SrMg₅Ge₃ (P6₃/m) / r²SCAN / net magnetic moment: 0.00 μB per formula unit
FeNi2 (I4/mmm) / PBE / net magnetic moment: 3.82 μB per formula unit